Computed values

r2SCAN+U predicts that IrO3V (P21) has a net moment of 1.06 μB/formula unit. PBEsol gives Re4SV5 (Cmcm) a net moment of 0.00 μB/formula unit.